Calculated properties

We ran HISS on orthorhombic LuTiNO2 (I212121) and found that its lowest ω_opt(Γ) (< 0 if imaginary) is 13.54 cm^-1. When orthorhombic Co2Pt2Ni3 (Cmmm) is calculated with MACE-MPA-0 (machine-learned potential), the lowest ω_opt(Γ) (< 0 if imaginary) is 40.47 cm^-1. We ran r2SCAN on rhombohedral LaIrCuZn (R3m) and found that its lowest ω_opt(Γ) (< 0 if imaginary) is 67.89 cm^-1. We ran PET-MAD-S 1.6 (machine-learned potential) on cubic Rb2CdF6 (Fm-3m) and found that its lowest ω_opt(Γ) (< 0 if imaginary) is 77.67 cm^-1. When rhombohedral LiFeF6 (R-3) is calculated with HSE06, the lowest ω_opt(Γ) (< 0 if imaginary) is 70.88 cm^-1. We ran r2SCAN+D3(BJ) on orthorhombic InGaS3 (Cmc21) (+1.5% (010) biaxial strain, out-of-plane dimension fixed) and found that its lowest ω_opt(Γ) (< 0 if imaginary) is 42.38 cm^-1. We ran r2SCAN on trigonal BaCaAg2Zn2 (P-3m1) and found that its lowest ω_opt(Γ) (< 0 if imaginary) is 55.37 cm^-1. When TiAl3-type TaNi3 (ε_biax = +1.2% in the (100) plane) is calculated with PET-OMat-S (machine-learned potential), the lowest ω_opt(Γ) (< 0 if imaginary) is 151.5 cm^-1. When trigonal InAl3N2As2 (P3m1) (using the GaAl3N2As2 cell parameters) is calculated with r2SCAN, the lowest ω_opt(Γ) (< 0 if imaginary) is 45.07 cm^-1. When tetragonal RuIn3 (P42/mnm) (+1.2% [001]/[110] shear strain) is calculated with PET-MAD-S 1.6 (machine-learned potential), the lowest ω_opt(Γ) (< 0 if imaginary) is 57.44 cm^-1. When orthorhombic ScHf4Ti (Amm2) is calculated with PBEsol, the lowest ω_opt(Γ) (< 0 if imaginary) is 88.17 cm^-1. We ran r2SCAN on monoclinic AgGaSe2O8 (C2/m) and found that its lowest ω_opt(Γ) (< 0 if imaginary) is 47.64 cm^-1, its ⟨ε∞⟩ is 3.311 and its zero-frequency electronic refractive index (directional average) is 1.820. When trigonal CaScAg2Pb2 (P-3m1) is calculated with PET-OMat-S (machine-learned potential), the lowest ω_opt(Γ) (< 0 if imaginary) is 46.01 cm^-1. When cubic MgAuCuGa (F-43m) is calculated with MACE-MPA-0 (machine-learned potential), the lowest ω_opt(Γ) (< 0 if imaginary) is 74.87 cm^-1. When Au2HPS4 (P1) (+3% biaxial strain in the (001) plane, other dimensions held) is calculated with r2SCAN, the lowest ω_opt(Γ) (< 0 if imaginary) is 43.90 cm^-1, the ⟨ε∞⟩ is 4.501 and the zero-frequency electronic refractive index (directional average) is 2.122. We ran r2SCAN+D3(BJ) on InGaSTe (P-3m1) (-1% biaxial strain in the (0001) plane) and found that its lowest ω_opt(Γ) (< 0 if imaginary) is 19.27 cm^-1.